Pd8GaAs2 (palladium gallium arsenide) in Immm | r2SCAN meta-GGA | plasma frequency ωp 4.08 eV | root-mean-square Fermi velocity 5.37 ×10⁵ m/s | λ × ρ0 17.1 ×10⁻¹⁶ Ω m² | minimum plasma frequency 3.72 eV | maximum plasma energy ħω_p 4.70 eV | ρλ along the most favorable axis 13.6 ×10⁻¹⁶ Ω m²
Y-Mg-Ag-Zn compound Y3Mg3AgZn2 in P-62m | r2SCAN meta-GGA | mean atomic volume 22.9 A^3/atom
ZnW2O6 (zinc tungsten oxide) in Cc | r²SCAN+U | total magnetic moment per atom 0.11 Bohr magnetons per atom
Mg-Pd-Ag-Ga compound MgPdAgGa in F-43m, (110) surface, top layer MgPdAgGa, then MgPdAgGa | r2SCAN meta-GGA | out-of-plane displacement of outer magnesium atoms (positive away from the slab centre) 0.15 Å | out-of-plane displacement of outer palladium atoms (positive away from the slab centre) -0.20 Å | out-of-plane displacement of outer silver atoms (positive away from the slab centre) 0.08 Å | out-of-plane displacement of outer gallium atoms (positive away from the slab centre) 0.02 Å
LaYO3 in Ibca | r2SCAN meta-GGA | density-of-states mass of conduction electrons 0.62 m_e | conduction band effective density of states Nc at 300 K 1.2e+19 per cm³ | energy separation between the two lowest conduction bands 0.25 eV | mh* 5.7 m_e | valence-band density-of-states effective mass 7.3 m_e | valence band effective density of states Nv at 300 K 4.9e+20 per cm³
Fe3VSeS3 in Cc | r²SCAN+D4 | mean atomic volume 15.4 A^3/atom
Tb-Ga compound TbGa3 in P63/mmc | r2SCAN meta-GGA | ρ(300 K) 20.8 μΩ-cm
CO2 (carbon dioxide) in Pbcn, 1 GPa | HLE17 | electron effective mass m* 0.99 m_e